{"formula": "orthorhombic CdSc₂O₄", "sg": "Pnma, no. 62", "xc": "DFT (r2SCAN)", "magnetic moment [Bohr magnetons per atom]": 0.00}
{"formula": "orthorhombic Na₂SeO₄", "sg": "Fddd, no. 70", "xc": "r2SCAN+rVV10", "magnetic moment [Bohr magnetons per atom]": 0.00}
{"formula": "triclinic FrCoF₄", "sg": "P1̄, no. 2", "xc": "r2SCAN+U", "magnetic moment [Bohr magnetons per atom]": 0.00}
{"formula": "orthorhombic Eu₂BiSb₂", "sg": "Immm, no. 71", "case": "under uniaxial strain of +2% in the [010] direction, other dimensions fixed", "xc": "DFT (PBEsol)", "magnetic moment [Bohr magnetons per atom]": 2.71}
{"formula": "orthorhombic Ti₃NbGe₂", "sg": "Pmc2₁, no. 26", "xc": "DFT (r2SCAN)", "magnetic moment [Bohr magnetons per atom]": 0.30}
{"formula": "cubic TbMn₄Au", "sg": "F4̄3m, no. 216", "xc": "DFT (PBEsol)", "remark": "not the ground state", "magnetic moment [Bohr magnetons per atom]": 2.15}
{"formula": "BaCo2(AsO4)2", "sg": "R-3", "xc": "r2SCAN+U", "magnetic moment [Bohr magnetons per atom]": 0.46}
{"formula": "NbTcAl", "sg": "Amm2", "xc": "DFT (r2SCAN)", "remark": "the magnetic order is undecided", "magnetic moment [Bohr magnetons per atom]": 0.03}
{"formula": "rhombohedral Ti₆MnFe₁₄Si₇", "sg": "R3̄, no. 148", "xc": "DFT (r2SCAN)", "magnetic moment [Bohr magnetons per atom]": 0.11}
{"formula": "KAg2BiF8", "sg": "P-1", "xc": "DFT (r2SCAN)", "magnetic moment [Bohr magnetons per atom]": 0.00}
{"formula": "MnPt7", "sg": "P4/mmm", "xc": "DFT (r2SCAN)", "magnetic moment [Bohr magnetons per atom]": 0.00}
{"formula": "hexagonal SrPtAs", "sg": "P6₃/mmc, no. 194", "xc": "r2SCAN+rVV10", "magnetic moment [Bohr magnetons per atom]": 0.00}
{"formula": "orthorhombic CuHgPCl", "sg": "Cmmm, no. 65", "xc": "r2SCAN+rVV10", "magnetic moment [Bohr magnetons per atom]": 0.00}
{"formula": "tetragonal Sr₂MnTiO₆", "sg": "P4/mmm, no. 123", "xc": "r2SCAN+U", "magnetic moment [Bohr magnetons per atom]": 0.00}
{"formula": "monoclinic Ti₂Mo₂C₃", "sg": "C2/m, no. 12", "xc": "DFT (r2SCAN)", "magnetic moment [Bohr magnetons per atom]": 0.00}
{"formula": "Co3NiAl4", "sg": "Im-3m", "xc": "PBEsol+SOC", "magnetic moment [Bohr magnetons per atom]": 0.09}
{"formula": "monoclinic YSc(BO₃)₂", "sg": "C2, no. 5", "xc": "DFT (r2SCAN)", "magnetic moment [Bohr magnetons per atom]": 0.00}
{"formula": "cubic Ba₆Mg₂₃", "sg": "Fm3̄m, no. 225", "xc": "DFT (r2SCAN)", "magnetic moment [Bohr magnetons per atom]": 0.03}
{"formula": "monoclinic SiAsSe", "sg": "P2/m, no. 10", "xc": "r2SCAN+rVV10", "magnetic moment [Bohr magnetons per atom]": 0.00}
{"formula": "tetragonal LaY₉In₂", "sg": "P4/mmm, no. 123", "xc": "DFT (r2SCAN)", "magnetic moment [Bohr magnetons per atom]": 0.00}
{"formula": "Ca3MnGe4As2", "sg": "P-3m1", "xc": "DFT (r2SCAN)", "magnetic moment [Bohr magnetons per atom]": 0.00}
{"formula": "Ti5ZnB3N2", "sg": "Cmcm", "xc": "DFT (r2SCAN)", "magnetic moment [Bohr magnetons per atom]": 0.00}
{"formula": "TaNi2Pt5", "sg": "Pbam", "xc": "DFT (r2SCAN)", "magnetic moment [Bohr magnetons per atom]": 0.00}
{"formula": "Co2PtCu4Al3", "sg": "P3m1", "xc": "BEEF-vdW", "magnetic moment [Bohr magnetons per atom]": 0.22}